formula & space group & theory & volume of the conventional unit cell (hexagonal axes, Z = 3) [Å³] & volume per atom [Å³] \\
\hline
CeYSe₂ & R3̄m & r2SCAN+rVV10 & 303.1 & 25.26 \\